DFT results

| Crystal | Space group | Theory | Result |
|---|---|---|---|
| AgRuF6 | F-43m | DFT (r2SCAN) | V/N 15.1 Å^3/atom |
| rhombohedral C12H36GaI3O6S6 | R-3 | r2SCAN+rVV10 | O NQCC (absolute value) 10.6 MHz; frequency of the uppermost O NQR line 3.13 MHz; Vzz at the S nucleus -21.6 ×10²¹ V/m²; S quadrupolar asymmetry parameter ηQ 0.58; S NQCC (absolute value) 36.2 MHz; frequency of the uppermost S NQR line 19.1 MHz |
| Rb3HSe2O8 | C2/c | DFT (r2SCAN) | ΔEf -1.38 eV/atom |
| monoclinic CsLiMgH4 | Pm | DFT (r2SCAN) | net magnetic moment μ 0.00 Bohr magnetons per atom |